With r2SCAN+rVV10, we obtain for TlLaSnCl6 in P-31c a Sn-site Vzz of 1.47 ×10²¹ V/m², a tin electric field gradient (EFG) asymmetry parameter of 0.00, a Cl-site Vzz of -4.57 ×10²¹ V/m², a chlorine electric field gradient (EFG) asymmetry parameter of 0.97, a magnitude of CQ(Cl) of 9.04 MHz and a highest nuclear quadrupole resonance frequency of chlorine of 5.18 MHz.
With r²SCAN, we obtain for Sc3Al5O12 in Ia-3d a Sc-site Vzz of -2.46 ×10²¹ V/m², a scandium electric field gradient (EFG) asymmetry parameter of 0.93, a magnitude of CQ(Sc) of 13.1 MHz, a highest nuclear quadrupole resonance frequency of scandium of 2.54 MHz, an O-site Vzz of -1.11 ×10²¹ V/m² and an oxygen electric field gradient (EFG) asymmetry parameter of 0.55.
With r2SCAN+rVV10, we obtain for SrTeS3 in P21/m a Sr-site Vzz of -4.26 ×10²¹ V/m², a strontium electric field gradient (EFG) asymmetry parameter of 0.00, a magnitude of CQ(Sr) of 31.4 MHz, a highest nuclear quadrupole resonance frequency of strontium of 5.24 MHz, a Te-site Vzz of -17.1 ×10²¹ V/m² and a tellurium electric field gradient (EFG) asymmetry parameter of 0.18.
Calculations on HfTa2Co9 in R-3m with r²SCAN yield a Hf-site Vzz of 17.7 ×10²¹ V/m², a hafnium electric field gradient (EFG) asymmetry parameter of 0.00, a magnitude of CQ(Hf) of 1444 MHz, a highest nuclear quadrupole resonance frequency of hafnium of 310 MHz, a Ta-site Vzz of 14.5 ×10²¹ V/m² and a tantalum electric field gradient (EFG) asymmetry parameter of 0.00.
Calculations on Nb4AuSnB2 in P-6m2 with r²SCAN yield a Sn-site Vzz of -30.6 ×10²¹ V/m², a tin electric field gradient (EFG) asymmetry parameter of 0.00, a B-site Vzz of -0.07 ×10²¹ V/m² and a boron electric field gradient (EFG) asymmetry parameter of 0.00.
Calculations on Tl2AgCrBr6 in P21/c with r2SCAN+U+rVV10 yield a Tl-site Vzz of 4.13 ×10²¹ V/m², a thallium electric field gradient (EFG) asymmetry parameter of 0.97, an Ag-site Vzz of 1.34 ×10²¹ V/m², a silver electric field gradient (EFG) asymmetry parameter of 0.58, a Cr-site Vzz of 0.196 ×10²¹ V/m² and a chromium electric field gradient (EFG) asymmetry parameter of 0.31.
Calculations on Ca2AgSn8 in P4/mmm with r²SCAN yield a Ca-site Vzz of 0.26 ×10²¹ V/m², a calcium electric field gradient (EFG) asymmetry parameter of 0.00, a magnitude of CQ(Ca) of 0.253 MHz, a highest nuclear quadrupole resonance frequency of calcium of 0.054 MHz, an Ag-site Vzz of 0.53 ×10²¹ V/m² and a silver electric field gradient (EFG) asymmetry parameter of 0.00.
With r²SCAN, we obtain for Ge5Se4S in C2/m a S-site Vzz of -0.91 ×10²¹ V/m², a magnitude of CQ(S) of 1.52 MHz and a highest nuclear quadrupole resonance frequency of sulfur of 0.785 MHz.
Calculations on CoNiPt6 in P4/mmm with r²SCAN yield a Co-site Vzz of -1.59 ×10²¹ V/m², a cobalt electric field gradient (EFG) asymmetry parameter of 0.00, a magnitude of CQ(Co) of 16.1 MHz, a highest nuclear quadrupole resonance frequency of cobalt of 3.45 MHz, a Ni-site Vzz of -7.31 ×10²¹ V/m² and a nickel electric field gradient (EFG) asymmetry parameter of 0.00.
With r²SCAN, we obtain for Ag2Ga2SeS3 in C2 a Se-site Vzz of -18.7 ×10²¹ V/m² and a selenium electric field gradient (EFG) asymmetry parameter of 0.82.
Calculations on RbK2ScV2O8 in P-3m1 with r²SCAN yield a V-site Vzz of -2.50 ×10²¹ V/m², a vanadium electric field gradient (EFG) asymmetry parameter of 0.00, a magnitude of CQ(V) of 3.15 MHz and a highest nuclear quadrupole resonance frequency of vanadium of 0.674 MHz.
With r2SCAN+rVV10, we obtain for Cs3Pu2HfTe6 in C2/m a Hf-site Vzz of -2.65 ×10²¹ V/m², a hafnium electric field gradient (EFG) asymmetry parameter of 0.42, a magnitude of CQ(Hf) of 216 MHz and a highest nuclear quadrupole resonance frequency of hafnium of 45.5 MHz.
Calculations on In2BiAs in I-42d with r2SCAN+rVV10 yield an As-site Vzz of 1.34 ×10²¹ V/m², an arsenic electric field gradient (EFG) asymmetry parameter of 0.00, a magnitude of CQ(As) of 10.1 MHz and a highest nuclear quadrupole resonance frequency of arsenic of 5.04 MHz.
With r²SCAN, we obtain for MnFe6Ge6 in P6/mmm a Mn-site Vzz of -0.61 ×10²¹ V/m², a manganese electric field gradient (EFG) asymmetry parameter of 0.00, a magnitude of CQ(Mn) of 4.86 MHz, a highest nuclear quadrupole resonance frequency of manganese of 1.46 MHz, a Fe-site Vzz of -4.35 ×10²¹ V/m² and an iron electric field gradient (EFG) asymmetry parameter of 0.12.
With r2SCAN+rVV10, we obtain for BaCu2HfSe4 in I222 a Se-site Vzz of 9.37 ×10²¹ V/m² and a selenium electric field gradient (EFG) asymmetry parameter of 0.25.
Calculations on CuMgFeF6 in P42nm with r2SCAN+U yield a Cu-site Vzz of 23.7 ×10²¹ V/m², a copper electric field gradient (EFG) asymmetry parameter of 0.23, a magnitude of CQ(Cu) of 126 MHz, a highest nuclear quadrupole resonance frequency of copper of 63.7 MHz, a Mg-site Vzz of -1.26 ×10²¹ V/m² and a magnesium electric field gradient (EFG) asymmetry parameter of 0.74.
With r2SCAN+rVV10, we obtain for BiAlSe2 in R-3m a Bi-site Vzz of 59.1 ×10²¹ V/m², a bismuth electric field gradient (EFG) asymmetry parameter of 0.00, a magnitude of CQ(Bi) of 603 MHz, a highest nuclear quadrupole resonance frequency of bismuth of 100 MHz, an Al-site Vzz of 0.01 ×10²¹ V/m² and a Se-site Vzz of 9.40 ×10²¹ V/m².
With r²SCAN, we obtain for Y4GaSnO in Cmcm an O-site Vzz of 2.64 ×10²¹ V/m², an oxygen electric field gradient (EFG) asymmetry parameter of 0.01, a magnitude of CQ(O) of 1.63 MHz and a highest nuclear quadrupole resonance frequency of oxygen of 0.490 MHz.
With r2SCAN+rVV10, we obtain for BaYCuTe3 in Cmcm a Ba-site Vzz of -2.25 ×10²¹ V/m², a barium electric field gradient (EFG) asymmetry parameter of 0.73, a magnitude of CQ(Ba) of 12.9 MHz, a highest nuclear quadrupole resonance frequency of barium of 6.99 MHz, an Y-site Vzz of -0.87 ×10²¹ V/m² and an yttrium electric field gradient (EFG) asymmetry parameter of 0.44.
Calculations on FeRh4Al3 in P4/mmm with r²SCAN yield a Fe-site Vzz of 2.90 ×10²¹ V/m², an iron electric field gradient (EFG) asymmetry parameter of 0.00, a Rh-site Vzz of -1.70 ×10²¹ V/m² and a rhodium electric field gradient (EFG) asymmetry parameter of 0.39.
With r2SCAN+rVV10, we obtain for Cd2SnAs4 in Pnma a Cd-site Vzz of 8.37 ×10²¹ V/m², a cadmium electric field gradient (EFG) asymmetry parameter of 0.33, a Sn-site Vzz of -2.61 ×10²¹ V/m² and a tin electric field gradient (EFG) asymmetry parameter of 0.18.
Calculations on Li6FeBr8 in I4/mmm with r2SCAN+U yield a Fe-site Vzz of 20.3 ×10²¹ V/m² and an iron electric field gradient (EFG) asymmetry parameter of 0.05.
Calculations on Co2Ni2Pt5 in C2/m with r²SCAN yield a Co-site Vzz of -3.92 ×10²¹ V/m², a cobalt electric field gradient (EFG) asymmetry parameter of 0.41, a magnitude of CQ(Co) of 39.8 MHz, a highest nuclear quadrupole resonance frequency of cobalt of 8.37 MHz, a Ni-site Vzz of 2.24 ×10²¹ V/m² and a nickel electric field gradient (EFG) asymmetry parameter of 0.42.
Calculations on HfV5Ga6 in Cmmm with r²SCAN yield a Hf-site Vzz of 10.4 ×10²¹ V/m², a hafnium electric field gradient (EFG) asymmetry parameter of 0.16, a magnitude of CQ(Hf) of 846 MHz and a highest nuclear quadrupole resonance frequency of hafnium of 181 MHz.